Task: estimate the r2SCAN+rVV10 result for Sb-121 Mossbauer data on CmSbSe (P4/nmm, No. 129).
Answer: isomeric shift of Sb referred to InSb -0.99 mm/s, Sb quadrupole interaction eQV_zz 18.23 mm/s, principal component of the electric field gradient at the antimony site -41.6 ×10²¹ V/m² and asymmetry parameter of the electric field gradient at Sb 0.00

Q: What does Boltzmann equation in PET-MAD, on a structure that the potential relaxed and DFT didn't give for InP (F4̄3m, No. 216) (temperature: 300, grain: 20)?
A: The off-diagonal fraction κOD/κL at 300 K (phonon Boltzmann transport, MLFF) is 0.77 %, the fractional four-phonon scattering rate Γ4/Γ_tot of heat-carrying phonons at 300 K from the Boltzmann transport equation (BTE) using an ML interatomic potential is 32.8 %, the phonon mean free path at which the normalized cumulative κL reaches 0.5 (BTE with an MLFF, T = 300 K) is 620.6 nm, the BTE-calculated a-axis lattice thermal conductivity κL at T = 300 K using a machine learning potential (MLP) is 68.08 W m⁻¹ K⁻¹, the κL along b at 300 K (BTE, MLIP) is 68.08 W m⁻¹ K⁻¹ and the lattice contribution to the c-axis thermal conductivity at 300 K from Boltzmann transport theory with a machine learning potential (MLP) is 68.08 W m⁻¹ K⁻¹.
Measurements on InP (F-43m) find a thermal conductivity of 70 W/(m K) (zincblende, 298 K) and a thermal conductivity of 0.68 W/(cm K) (300 K, n-type).

Task: estimate the r2SCAN + spin-orbit coupling result for CdAsP (I2₁2₁2₁, No. 24) (remark: The undoped crystal's own electrons and holes change the coefficient by 10 μV/K or more up to 10¹⁸ per cm³ at 900 K, and the second set's often at heavier doping and lower temperature too. Those values hang on the gap, and on giving electrons and holes the same relaxation time. r2SCAN usually makes a gap too narrow. HSE06 gives these bands a gap of 1.16 eV).
Answer: intrinsic Seebeck coefficient at 600 K with DOS scattering -647 uV/K and intrinsic Seebeck coefficient at 900 K with DOS scattering -449 uV/K

Q: What does r2SCAN give for CePdPb (P6̄2m, No. 189)?
A: The magnetisation μ0M is 0.17 T and the spin polarization ratio at the Fermi level is 29 %.

Q: What does r2SCAN give for Sr₂NiAgN (P4/mmm, No. 123)?
A: The principal component of the electric field gradient at the strontium site is -12.7 ×10²¹ V/m², the asymmetry parameter of the electric field gradient at Sr is 0.31, the absolute value of eQV_zz/h at the strontium nucleus is 93.8 MHz, the highest-frequency Sr NQR line is 15.5 MHz, the principal component of the electric field gradient at the nickel site is -1.76 ×10²¹ V/m² and the asymmetry parameter of the electric field gradient at Ni is 0.00.

Task: estimate the r2SCAN result for Gd₄Co₃Ga₁₆ (P4/mmm, No. 123).
Answer: principal component of the electric field gradient at the gadolinium site 4.04 ×10²¹ V/m², asymmetry parameter of the electric field gradient at Gd 0.91, absolute value of eQV_zz/h at the gadolinium nucleus 124 MHz and highest-frequency Gd NQR line 70.0 MHz

Task: estimate the r2SCAN result for YAgIn5 (P4/mmm).
Answer: partial DOS of Y 4d states at EF per eV and Y atom 0.51, partial DOS of Ag 4d states at EF per eV and Ag atom 0.081, partial DOS of In 5s states at EF per eV and In atom 0.12 and partial DOS of In 5p states at EF per eV and In atom 0.28

Task: estimate the r2SCAN+U result for SrBiPuO₆ (P3̄1c, No. 163).
Answer: theoretical bandgap energy 2.06 eV

Q: What does r2SCAN give for Ca₂Ni₄PtGe₃ (P4̄m2, No. 115)?
A: The interband ε2 at 3 eV is 8.4 and the interband ε2 at 5 eV is 7.0.

Q: What does r2SCAN give for GeHfO4 (P21/c)?
A: The softest optical mode frequency at q = 0 (negative if unstable) is 61.75 1/cm, the directionally averaged lattice thermal conductivity κL at 300 K is 7.105 W m⁻¹ K⁻¹ and the κl,avg (300 K, no isotope scattering) is 7.156 W m⁻¹ K⁻¹.

Q: What does r2SCAN with HSE06 band edges give for chlorine incorporated on the oxygen sublattice (ClO) in Sr₃WO₆ (R3̄, No. 148) (frac. coords [0.03, 0.18, 0.41], Wyckoff symbol 18f) (remark: further charges may be stable)?
A: The (+/0) thermodynamic transition level above the valence band edge is 3.63 eV and the (+/0) thermodynamic transition level below the conduction band edge is 1.10 eV.

Task: estimate the HSE06 + spin-orbit coupling result for SrZn₂Sb₂ (P3̄m1, No. 164).
Answer: intrinsic Seebeck coefficient at 300 K with DOS scattering 79 uV/K, intrinsic Seebeck coefficient at 600 K with DOS scattering -73 uV/K and intrinsic Seebeck coefficient at 900 K with DOS scattering -87 uV/K

Q: What does revTPSS give for V₂MoCr (Fm3̄m, No. 225) (+1.5% [110] uniaxial strain)?
A: The DOS within ~0.2 eV of EF is 0.831 states/eV per atom and the average vF is 5.128 10⁵ m/s.

Q: What does HISS give for the (010) facet of AgAuS₂ (C2/m, No. 12) (d_slab = 7.2 Å)?
A: The theoretical bandgap energy is 0.00 eV.

Task: estimate the r2SCAN result for Sc₄PdPtCu₂ (R3̄m, No. 166).
Answer: formation enthalpy -0.71 eV atom⁻¹

Task: estimate the r2SCAN+rVV10 and r2SCAN result for CuVO₄ (Imma, No. 74).
Answer: strongest IR peak position 755 1/cm, maximum IR mode intensity 1937 km/mol, IR intensity summed over all modes 7063 km/mol and ωLO,max 921 1/cm

Q: What does r2SCAN give for CaCu₄As₂ (R3̄m, No. 166) (sheared by +4.5% between the [0001] and [11̄00] axes) (remark: without LO-TO splitting)?
A: The highest phonon wavenumber at q = 0 (without LO–TO splitting) is 225 1/cm.

Task: estimate the r2SCAN+rVV10 result for Ca₈AuAs₅ (I4̄, No. 82).
Answer: energy separation between the two highest valence bands 0.00 eV

Q: What does r2SCAN give for MgZr₂N₃ (C2/m, No. 12)?
A: The smallest principal plasma frequency ħω_p is 4.76 eV, the ratio of the second-largest to the largest principal plasma energy is 0.95, the flat-surface solar absorptance is 51 %, the visible light transmittance of a film 10 nm thick is 85 %, the LSPR quality factor −ε′/ε″ (λ = 633 nm) is 0.00 and the R at 633 nm is 12 %.

Task: estimate the r2SCAN result for NbVMo14 (Cmmm).
Answer: average Nb Bader charge 0.65 e, average V Bader charge 0.74 e and average Mo Bader charge -0.10 e

Task: estimate the r2SCAN result for Nb (P6₃/mmc, No. 194).
Answer: reflectance (λ = 450 nm) 61 %, reflectance (λ = 550 nm) 65 %, reflectance (λ = 633 nm) 64 % and reflectance (λ = 650 nm) 64 %

Q: What does r2SCAN+U give for Fe₁₃O₁₅ (P1̄, No. 2) (remark: without scattering by spins)?
A: The BTE-calculated LTC along the a axis at 300 K using r2SCAN+U is 4.05 W m⁻¹ K⁻¹, the r2SCAN+U phonon thermal conductivity in the b direction at 300 K from the Boltzmann transport equation is 3.51 W m⁻¹ K⁻¹, the c-axis lattice thermal conductivity at 300 K from the Boltzmann transport equation with r2SCAN+U is 3.56 W m⁻¹ K⁻¹, the largest principal value of the r2SCAN+U BTE lattice thermal conductivity tensor at 300 K is 4.16 W m⁻¹ K⁻¹ and the average lattice thermal conductivity of the isotopically pure crystal at 300 K (BTE, r2SCAN+U) is 3.69 W m⁻¹ K⁻¹.

Task: estimate the r2SCAN result for Y₃Rh₂Cu (P4/mmm, No. 123).
Answer: reflectance (λ = 450 nm) 37 %, reflectance (λ = 550 nm) 46 %, reflectance (λ = 633 nm) 53 % and reflectance (λ = 650 nm) 55 %

Q: What does r2SCAN give for Sc6WTe2 (P-62m)?
A: The interband ε2 averaged over 800–2500 nm is 30.